Computed values

## GaS$_2$V (P$\bar{6}$m2)
r2SCAN results
density of states at the Fermi energy: 0.42 per eV per atom

## AuNbRhTi (P4mm)
r2SCAN results
density of states at the Fermi energy: 1.02 per eV per atom

## SrMgAg4Zn2 (R-3m)
r2SCAN results
density of states at the Fermi energy: 0.40 per eV per atom

## SbTe$_2$Y$_3$ (P$\bar{3}$m1)
r²SCAN+rVV10 results
density of states at the Fermi energy: 0.48 per eV per atom